DFT results

Q: What does PET-OMat-S (machine-learned potential) give for VGaO3 (space group No. 63) (remark: not the ground state)?
A: The unit-cell volume (Z = 4) is 212.0 Å³.